First-principles data

tetragonal Sc₂MgGe₂ [P4/mbm] was studied in r²SCAN, where its unit cell volume equals 192.9 Å³ and its number of formula units Z equals 2.
cubic Ba₂GaNbO₆ [Fm3̄m] was studied in r²SCAN, where its unit cell volume equals 524.4 Å³ and its number of atoms in the cell equals 40.
Within PBEsol, tetragonal Ni₃Sb [I4/mmm] is found to have a unit cell volume of 99.40 Å³ and a number of formula units Z of 2.
orthorhombic ordered In₀.₅Ga₀.₂₅Al₀.₂₅Sb₀.₅As₀.₅ [Pmm2] was studied in PBEsol, where its unit cell volume equals 227.9 Å³, its number of atoms in the cell equals 8 and its volume per atom equals 28.49 Å³.